## HfZrCoCu in F-43m
r2SCAN + spin-orbit coupling results
orbital moments (spins along a, Hf): -0.006 μB
orbital moments (spins along a, Zr): -0.026 μB
orbital moments (spins along a, Co): 0.070 μB
orbital moments (spins along a, Cu): 0.006 μB

## Zn₂TiO₄ (zinc orthotitanate) in Fd-3m, #227
r2SCAN meta-GGA results
mean on site force constant (Zn): 139 N/m
mean on site force constant (Ti): 498 N/m
mean on site force constant (O): 191 N/m